formula, space group, theory, result
Y8CSe3S4, "R-3m, no. 166", r²SCAN, product of resistivity and electron mean free path along the least favourable axis 24.0 ×10⁻¹⁶ Ω m²
Pd2Ag5Al, "Pbam, no. 55", r²SCAN, product of resistivity and electron mean free path along the least favourable axis 18.6 ×10⁻¹⁶ Ω m²
Y4SnSbTe2, "P2/m, no. 10", r²SCAN+rVV10, product of resistivity and electron mean free path along the least favourable axis 30.8 ×10⁻¹⁶ Ω m²
ZnMnAlS4, Imma, r²SCAN, product of resistivity and electron mean free path along the least favourable axis 65.5 ×10⁻¹⁶ Ω m²; transport spin polarization 100 %